Calculated properties

NdNiGe3 (Cmmm) | DFT (r2SCAN) | E$_{hull}$ 2 meV per atom | electronic DOS g(E$_F$) 0.26 per eV per atom | band value of the electronic specific heat coefficient 3.10 mJ/(mol K²) | ρ$_{calc}$ 7.48 g/cc
ClReTh (#164) | r2SCAN+rVV10 | E$_{hull}$ 0.0 meV per atom | E$_{coh}$ per atom 6.35 eV/atom | electronic DOS g(E$_F$) 0.52 per eV per atom | band value of the electronic specific heat coefficient 3.66 mJ/(mol K²) | ρ$_{calc}$ 9.52 g/cc | SOC-corrected formation energy -1.113 eV/atom
CaMn3Cl8 (R-3m) | r2SCAN+U+rVV10 | vibrational contribution to the entropy at 50 K 46 J/(mol K) | vibrational contribution to the entropy at 100 K 139 J/(mol K) | vibrational contribution to the entropy at 200 K 299 J/(mol K) | vibrational contribution to the entropy at 298 K 407 J/(mol K) | vibrational contribution to the entropy at 600 K 610 J/(mol K) | vibrational contribution to the entropy at 1000 K 761 J/(mol K)
C$_8$Hf$_4$MoSi$_3$ (#156) | PBEsol+DMFT | Sommerfeld coefficient γ 6.83 mJ/(mol K²)
In$_2$Pt$_2$Sc (#59) | DFT (r2SCAN) | E$_{hull}$ 10 meV per atom | E$_{coh}$ per atom 4.93 eV/atom | electronic DOS g(E$_F$) 0.46 per eV per atom | band value of the electronic specific heat coefficient 5.45 mJ/(mol K²) | ρ$_{calc}$ 10.95 g/cc | SOC-corrected formation energy -0.865 eV/atom
Rh2Si (Pnma) | DFT (r2SCAN) | isochoric molar heat capacity at 50 K 14.4 J/(mol K) | isochoric molar heat capacity at 100 K 38.4 J/(mol K) | isochoric molar heat capacity at 200 K 60.6 J/(mol K) | isochoric molar heat capacity at 298 K 67.8 J/(mol K) | isochoric molar heat capacity at 600 K 72.9 J/(mol K) | isochoric molar heat capacity at 1000 K 74.1 J/(mol K)
PdSn$_8$Sr$_2$ (#123) | DFT (r2SCAN) | E$_{hull}$ 105 meV per atom | E$_{coh}$ per atom 3.40 eV/atom | electronic DOS g(E$_F$) 0.36 per eV per atom | band value of the electronic specific heat coefficient 9.2 mJ/(mol K²) | ρ$_{calc}$ 6.91 g/cc | SOC-corrected formation energy -0.327 eV/atom
Sc$_8$Se (#189) | DFT (r2SCAN) | E$_{hull}$ 12 meV per atom | E$_{coh}$ per atom 4.26 eV/atom | electronic DOS g(E$_F$) 1.09 per eV per atom | band value of the electronic specific heat coefficient 23.04 mJ/(mol K²) | ρ$_{calc}$ 3.47 g/cc
Hf2CoP (Amm2) | PBEsol+DMFT | Sommerfeld coefficient γ 11.076 mJ/(mol K²)
CrGaO$_6$Te (#102) | r2SCAN+U | isochoric molar heat capacity at 50 K 11.7 J/(mol K) | isochoric molar heat capacity at 100 K 49.5 J/(mol K) | isochoric molar heat capacity at 200 K 117.0 J/(mol K) | isochoric molar heat capacity at 298 K 158.4 J/(mol K) | isochoric molar heat capacity at 600 K 203.4 J/(mol K) | isochoric molar heat capacity at 1000 K 216.0 J/(mol K)
Hf$_2$Ni$_{12}$P$_7$ (#174) | DFT (r2SCAN) | E$_{hull}$ 0.0 meV per atom | E$_{coh}$ per atom 5.13 eV/atom | electronic DOS g(E$_F$) 0.33 per eV per atom | band value of the electronic specific heat coefficient 16.4 mJ/(mol K²) | ρ$_{calc}$ 8.66 g/cc | SOC-corrected formation energy -0.739 eV/atom
As$_2$O$_4$Sn (#14) | DFT (r2SCAN) | vibrational contribution to the entropy at 50 K 23.8 J/(mol K) | vibrational contribution to the entropy at 100 K 60.9 J/(mol K) | vibrational contribution to the entropy at 200 K 126.0 J/(mol K) | vibrational contribution to the entropy at 298 K 176.4 J/(mol K) | vibrational contribution to the entropy at 600 K 282.8 J/(mol K) | vibrational contribution to the entropy at 1000 K 368.2 J/(mol K)
B$_{10}$Nd$_2$Ni (#55) | DFT (r2SCAN) | E$_{hull}$ 0.0 meV per atom | electronic DOS g(E$_F$) 0.16 per eV per atom | band value of the electronic specific heat coefficient 4.9 mJ/(mol K²) | ρ$_{calc}$ 5.73 g/cc
Ag$_3$Sn with 9/18 substitution of Ag atoms by Cu and 3/6 substitution of Sn atoms by Al | DFT (r2SCAN) (remark: it fails the test of stability) | relative volume of formation -4.38 % | formation enthalpy ΔH$_f$ -0.01025 eV/atom | energy relative to the lowest-energy decomposition products 0.097 eV/atom
InMg$_2$Sr$_6$ (#69) | DFT (r2SCAN) | E$_{hull}$ 36 meV per atom | E$_{coh}$ per atom 2.00 eV/atom | electronic DOS g(E$_F$) 0.86 per eV per atom | band value of the electronic specific heat coefficient 18.36 mJ/(mol K²) | ρ$_{calc}$ 3.00 g/cc
HfN$_2$Ti$_2$ (#71) | r2SCAN, harmonic | first phonon band gap edge ratio from r2SCAN (upper/lower, 1 when there is no gap) 1.42 | r2SCAN zero-point vibrational energy 67.3 meV per atom | S$_{vib}$(298 K, r2SCAN) 93.5 J/(mol K)
Nb2SnReSe8 (Cm) | PBEsol+DMFT | Sommerfeld coefficient γ 13.96 mJ/(mol K²)
C$_{18}$H$_{14}$MnN$_8$O$_4$ (#2) | r2SCAN+rVV10 | vibrational contribution to the entropy at 50 K 81 J/(mol K) | vibrational contribution to the entropy at 100 K 212 J/(mol K) | vibrational contribution to the entropy at 200 K 446 J/(mol K) | vibrational contribution to the entropy at 298 K 634 J/(mol K) | vibrational contribution to the entropy at 600 K 1084 J/(mol K) | vibrational contribution to the entropy at 1000 K 1508 J/(mol K)
Co$_5$Ti$_3$ (#65), uniaxial [001] strain of -0.5% | PBEsol+DMFT | Sommerfeld coefficient γ 20.128 mJ/(mol K²)
amorphous Si70P16Ca14 oxide | r2SCAN+rVV10 (remark: a learned potential made the glass; the cells have voids) | lattice vibrational entropy at 300 K 1.82 k_B per atom | zero point energy E$_{ZP}$ 100 meV per atom
As$_2$MgO$_4$ (#135) | DFT (r2SCAN) | vibrational contribution to the entropy at 50 K 9.8 J/(mol K) | vibrational contribution to the entropy at 100 K 34.3 J/(mol K) | vibrational contribution to the entropy at 200 K 88.9 J/(mol K) | vibrational contribution to the entropy at 298 K 135.8 J/(mol K) | vibrational contribution to the entropy at 600 K 239.4 J/(mol K) | vibrational contribution to the entropy at 1000 K 324.1 J/(mol K)
BaPdPtAl5 (Imm2) | DFT (r2SCAN) | E$_{hull}$ 1 meV per atom | E$_{coh}$ per atom 4.47 eV/atom | electronic DOS g(E$_F$) 0.28 per eV per atom | band value of the electronic specific heat coefficient 5.28 mJ/(mol K²) | ρ$_{calc}$ 5.98 g/cc | SOC-corrected formation energy -0.747 eV/atom
EuPdIn (Pnma) | DFT (r2SCAN) | E$_{hull}$ 0.0 meV per atom | E$_{coh}$ per atom 3.67 eV/atom | electronic DOS g(E$_F$) 0.80 per eV per atom | band value of the electronic specific heat coefficient 5.70 mJ/(mol K²) | ρ$_{calc}$ 8.73 g/cc
Pd6GaSb2 (P-62m) | DFT (r2SCAN) | E$_{hull}$ 0.0 meV per atom | E$_{coh}$ per atom 4.15 eV/atom | electronic DOS g(E$_F$) 0.17 per eV per atom | band value of the electronic specific heat coefficient 3.60 mJ/(mol K²) | ρ$_{calc}$ 10.65 g/cc | SOC-corrected formation energy -0.528 eV/atom
AgInTe$_3$Zn (#8) | r2SCAN, harmonic | S$_{vib}$(298 K, r2SCAN) 274.2 J/(mol K) | max. phonon frequency at q = 0 (r2SCAN, without NAC) 184 cm^-1 | r2SCAN most negative phonon frequency (0 if no imaginary modes) 0 cm^-1 | lowest zone-center optical phonon frequency from r2SCAN (imaginary modes shown as negative) 32 cm^-1 | mean phonon wavenumber at the r²SCAN level 108 cm^-1 | r2SCAN zero-point vibrational energy 20.1 meV per atom
BaNiSe$_3$Y (#63) | r2SCAN+rVV10 | E$_{hull}$ 50 meV per atom | E$_{coh}$ per atom 5.03 eV/atom | electronic DOS g(E$_F$) 0.22 per eV per atom | band value of the electronic specific heat coefficient 3.12 mJ/(mol K²) | ρ$_{calc}$ 5.73 g/cc
NbPt$_{14}$Rh (#123) | DFT (r2SCAN) | E$_{hull}$ 34 meV per atom | E$_{coh}$ per atom 5.92 eV/atom | electronic DOS g(E$_F$) 1.31 per eV per atom | band value of the electronic specific heat coefficient 49.3 mJ/(mol K²) | ρ$_{calc}$ 19.87 g/cc | SOC-corrected formation energy -0.196 eV/atom
amorphous Zr77Zn13Nb5Te5 oxide | r2SCAN+rVV10 (remark: a learned potential made the glass) | lattice vibrational entropy at 300 K 2.37 k_B per atom | zero point energy E$_{ZP}$ 66.7 meV per atom
AlNb$_2$Ru$_4$Ti (#166) | PBEsol+DMFT | Sommerfeld coefficient γ 7.480 mJ/(mol K²)
glassy Si$_{0.47}$Al$_{0.25}$Zn$_{0.16}$La$_{0.12}$O$_{1.66}$ | r2SCAN+rVV10 (remark: a learned potential made the glass) | lattice vibrational entropy at 300 K 2.01 k_B per atom | zero point energy E$_{ZP}$ 89.7 meV per atom
CoLaPSi (#129) | PBEsol+DMFT | Sommerfeld coefficient γ 11.636 mJ/(mol K²)
CeHf7O16 (P1) | DFT (r2SCAN) | isochoric molar heat capacity at 50 K 70 J/(mol K) | isochoric molar heat capacity at 100 K 187 J/(mol K) | isochoric molar heat capacity at 200 K 362 J/(mol K) | isochoric molar heat capacity at 298 K 458 J/(mol K) | isochoric molar heat capacity at 600 K 554 J/(mol K) | isochoric molar heat capacity at 1000 K 583 J/(mol K)